Computed values

MgAs2O6 [P-31m]; HSE06; cell volume 89.38 Å³; number of formula units Z 1
Au2SbAsTe2 [P1]; r2SCAN+rVV10; cell volume 158.0 Å³; number of atoms in the cell 6; volume per atom 26.33 Å³